{"formula": "Ba₄Pd₃Au", "sg": "Pmm2, no. 25", "xc": "DFT (r2SCAN)", "elastic constant (C44) [GPa]": 19.0, "elastic constant (C55) [GPa]": 13.9, "elastic constant (C66) [GPa]": 17.9}
{"formula": "Cu(IO₃)₂·2H₂O", "sg": "P2₁/c, no. 14", "xc": "r²SCAN+rVV10", "elastic constant (C11) [GPa]": 66.1, "elastic constant (C12) [GPa]": 19.4, "elastic constant (C13) [GPa]": 28.3, "elastic constant (C22) [GPa]": 40.7, "elastic constant (C23) [GPa]": 29.3, "elastic constant (C33) [GPa]": 77.2}